Calculated properties

Crystal	Symmetry	Method	Electrons outside the atoms per formula unit
Y$_{5}$Ir$_{2}$Ga	I4/mcm	DFT (r2SCAN)	0.06
SrLa$_{2}$MgRu	P4/mmm	DFT (r2SCAN)	0.14